We ran r2SCAN on Fe4CoGa2 (R-3m) and found that its shear modulus of elasticity is 64.9 GPa, its Young's modulus (Y) is 170 GPa, its Poisson's ratio ν is 0.31, its volumetric mass density is 8.26 g/cm3, its incompressibility K is 147 GPa and its universal anisotropy index A^U is 2.7.
We ran r2SCAN on Mg5Ag6Zn (Immm) and found that its shear modulus of elasticity is 31.6 GPa, its Young's modulus (Y) is 83.0 GPa, its Poisson's ratio ν is 0.31, its volumetric mass density is 6.57 g/cm3, its incompressibility K is 74.2 GPa and its universal anisotropy index A^U is 2.8.
We ran r2SCAN on Cu4TiS4 (I-42m) and found that its shear modulus of elasticity is 40 GPa and its Young's modulus (Y) is 103 GPa.
We ran r2SCAN on Y6Ni23 (R3m) and found that its shear modulus of elasticity is 61 GPa and its Young's modulus (Y) is 160 GPa.
When Co6OF11 (Amm2) is calculated with r2SCAN+U, the shear modulus of elasticity is 34.2 GPa, the Young's modulus (Y) is 93.5 GPa, the Poisson's ratio ν is 0.37, the volumetric mass density is 4.66 g/cm3, the incompressibility K is 117 GPa and the universal anisotropy index A^U is 5.7.
We ran r2SCAN+U on CrVMoO7 (P-1) and found that its shear modulus of elasticity is 30 GPa and its Young's modulus (Y) is 82 GPa.
We ran r2SCAN on Fe3As (Pm-3m) and found that its shear modulus of elasticity is 64.3 GPa, its Young's modulus (Y) is 169 GPa, its Poisson's ratio ν is 0.32, its volumetric mass density is 7.89 g/cm3, its incompressibility K is 153 GPa and its universal anisotropy index A^U is 0.87.
We ran r2SCAN on Ag6MgF8 (R-3) and found that its shear modulus of elasticity is 17.4 GPa, its Young's modulus (Y) is 48.5 GPa, its Poisson's ratio ν is 0.40, its volumetric mass density is 6.73 g/cm3, its incompressibility K is 78.1 GPa and its universal anisotropy index A^U is 0.80.
When C15 HfCo2 (Fd-3m) is calculated with r2SCAN, the shear modulus of elasticity is 89.8 GPa, the Young's modulus (Y) is 232 GPa, the Poisson's ratio ν is 0.29, the volumetric mass density is 12 g/cm3, the incompressibility K is 184 GPa and the universal anisotropy index A^U is 0.16. Measurements on it find a bulk modulus of 167 GPa.
When SrSc17B36 (R-3m) is calculated with r2SCAN, the shear modulus of elasticity is 190 GPa and the Young's modulus (Y) is 427 GPa.
We ran r2SCAN on AgMg5S6 (C2/m) and found that its shear modulus of elasticity is 42.7 GPa, its Young's modulus (Y) is 108 GPa, its Poisson's ratio ν is 0.27, its volumetric mass density is 3.26 g/cm3, its incompressibility K is 76.7 GPa and its universal anisotropy index A^U is 0.10.
We ran r2SCAN on Mg3Pd2PtGa3 (P-62m) and found that its shear modulus of elasticity is 23.6 GPa, its Young's modulus (Y) is 65.8 GPa, its Poisson's ratio ν is 0.39, its volumetric mass density is 7.53 g/cm3, its incompressibility K is 101 GPa and its universal anisotropy index A^U is 3.9.
We ran r2SCAN on FeCoB2 (Pmc2_1) and found that its shear modulus of elasticity is 155 GPa and its Young's modulus (Y) is 392 GPa.
When Sc4RhPdCu2 (R-3m) is calculated with r2SCAN, the shear modulus of elasticity is 43.8 GPa, the Young's modulus (Y) is 116 GPa, the Poisson's ratio ν is 0.33, the volumetric mass density is 6.25 g/cm3, the incompressibility K is 113 GPa and the universal anisotropy index A^U is 0.05.
When NiIrSi2 (Pmc2_1) is calculated with r2SCAN, the shear modulus of elasticity is 91.9 GPa, the Young's modulus (Y) is 239 GPa, the Poisson's ratio ν is 0.30, the volumetric mass density is 9.71 g/cm3, the incompressibility K is 198 GPa and the universal anisotropy index A^U is 2.1.
When mercury peroxide (Pbca) is calculated with r2SCAN+rVV10, the shear modulus of elasticity is 12.9 GPa, the Young's modulus (Y) is 36.4 GPa, the Poisson's ratio ν is 0.41, the volumetric mass density is 8.86 g/cm3, the incompressibility K is 46.3 GPa and the universal anisotropy index A^U is 7.9.